DFT results

r²SCAN run on ScIrSi2 (Pnma) finished: unit-cell volume (16 atoms) = 267.7 Å³, volume per atom = 16.73 Å³
r2SCAN+rVV10 run on Sn₂VO₄F (P2/m) finished: unit-cell volume = 423.7 Å³, number of formula units Z = 4